compound & symmetry & functional & conventional cell volume (Z = 2) [Å³] \\
\hline
tetragonal Ba1 Na1 S4 V1 & I$\bar{4}$ & DFT (PBE) & 384.7 \\